Computed values

r2SCAN+rVV10 predicts that the Al3Sc(111)/Ti-terminated Ti2AlC(0001) interface has a reversible work per unit area to separate the interface into two free surfaces of 3.67 J/m2, a work of adhesion (limited to the metal's work of cohesion) of 3.00 J/m2, a contact angle (CA) of 0 degrees and an interfacial distance of 2.46 Å. r²SCAN predicts that Sc3RuIn3Ge2 [P-62m] has a mean atomic volume of 20.0 Å³ per atom. r2SCAN+U gives CaLaFe2O6 [Pmn21] a logarithmic derivative of the magnetic moment with respect to volume of 0.04 and an inverse volume compressibility of 176 GPa. r²SCAN gives ZrNiPtZn [F-43m] a shortest Ni–Zn bond length of 2.71 Å, a shortest Zr–Ni bond length of 2.71 Å and a shortest Zr–Pt bond length of 2.71 Å. r2SCAN+rVV10 gives BaIn2Bi2 [P63/mmc] a size of the In NMR quadrupolar coupling CQ of 175 MHz, a highest zero-field quadrupole resonance frequency of the In nuclei of 29.2 MHz, a Bi-site Vzz of -28.4 ×10²¹ V/m², an asymmetry parameter η of the Bi EFG tensor of 0.00, a size of the Bi NMR quadrupolar coupling CQ of 290 MHz and a highest zero-field quadrupole resonance frequency of the Bi nuclei of 48.3 MHz. r2SCAN+rVV10 gives amorphous Al2O3–CaO–SiO2 (37.9 mol% Al2O3, 35.9 mol% CaO, 26.2 mol% SiO2) (remark: a learned potential made the glass) a vibrational specific heat (harmonic, T = 500 K) of 0.953 J/g·K and a vibrational specific heat (harmonic, T = 600 K) of 1.00 J/g·K. r²SCAN gives WPt3 [Pm-3m] a wavenumber of the lowest-lying optical phonon at the Brillouin zone centre (negative if imaginary) of 95.91 cm-1. LDA predicts that H substituting for O (H_O) (site 3 of 3) in MgSeO4 [Pnma] (site fraction 1/32) (remark: doubtful: it includes the strain energy of another functional's geometry) has a substitution energy E_sub of 3.00 eV. GGA-PBEsol gives Ca2SnSe2S [Imm2] ((001) biaxial strain, ε = +2.25%) a wavenumber of the lowest-lying optical phonon at the Brillouin zone centre (negative if imaginary) of 39.90 cm-1, a mean high-frequency relative permittivity of 9.927 and a n_avg (long-wavelength limit, mean over directions) of 3.151. r2SCAN+D3(BJ) predicts that Ta2W2S7Te [P3m1] has an enthalpy of formation of -0.95 eV atom⁻¹. SevenNet-l3i5 (machine-learned potential) gives NbMo2 [Fd-3m] a Voigt–Reuss–Hill shear modulus of 48.70 GPa, a VRH Young's modulus of 137.1 GPa, an elastic constant C11 of 310.1 GPa, an elastic constant C12 of 214.7 GPa, an elastic constant C44 of 49.40 GPa and a Poisson's ratio from the Hill-averaged bulk and shear moduli of 0.407. HSE gives MgCd2ZnSe4 [I-4] a calculated minimum vertical gap between the valence and conduction bands of 2.16 eV, a calculated Eg (with SOC) of 2.03 eV, a ρ of 4.89 g cm⁻³ and a decomposition energy ΔEd (compound minus competing phases) of 7 meV atom⁻¹. rMS-RPBEl gives CaLa2Te3 [P-3m1] an enthalpy of formation of -1.64 eV atom⁻¹. r²SCAN predicts that TiTa8 [I4/mmm] has a G-modulus of 52.0 GPa, an elastic modulus (E) of 143 GPa, a Poisson coefficient of 0.37, a ρ of 15.4 g cm⁻³, an inverse volume compressibility of 186 GPa and a universal anisotropy of 0.27. r²SCAN predicts that Hf3Co2Ru [P4/mmm] has an average QTAIM charge of Hf of 1.44 e, an average QTAIM charge of Co of -1.33 e and an average QTAIM charge of Ru of -1.67 e. r2SCAN+U shifted to the HSE06 gap predicts that FeAlW2O8 [P-1] has a calculated onset–gap separation (E_onset − E_gap) of 0.04 eV, a direct absorption onset at α = 10 μm⁻¹ of 1.25 eV, a direct absorption coefficient at 589 nm of 4.3 per μm and a limiting efficiency of a 0.5-micrometre-thick solar cell based on the direct absorption spectrum of 31.6 %.